formula  space group  method  result
D022 titanium trialuminide  -  HSE06  unit cell volume (Z = 2) 125.3 Å³
Mg3BiI3  Pm  r²SCAN  unit cell volume 284.9 Å³; number of atoms in the cell 7
CdZn4S3Te2  Imm2  Stillinger-Weber (force field)  unit cell volume 483.3 Å³; number of atoms in the cell 20
Ag2Cu  P4/nmm  PBEsol  unit cell volume 89.38 Å³; number of atoms in the cell 6; volume per atom 14.90 Å³
PbCdI4  P4/mmm  LDA  unit cell volume (6 atoms) 218.2 Å³
Ba2ThTeO6  R-3  r²SCAN  unit cell volume (hexagonal axes, 30 atoms) 514.8 Å³
Cd2YPO6  R-3  PBEsol  unit cell volume (hexagonal axes, 30 atoms) 333.6 Å³
hexabromodisilane (SiBr3)  R-3  optB86b-vdW  unit cell volume (hexagonal axes, Z = 6) 795.4 Å³
TaWMo2P4  Pmm2  PBE  unit cell volume (8 atoms) 119.3 Å³
Rb3NbSe3Te  R3m  HSE06  unit cell volume (hexagonal axes) 924.4 Å³; number of formula units Z 3
PtNi3Ge2  P-6m2  N12  unit cell volume 75.43 Å³; number of formula units Z 1; volume per atom 12.57 Å³
CaLa4HgSe8  I-4  PBE  unit cell volume (Z = 2) 751.2 Å³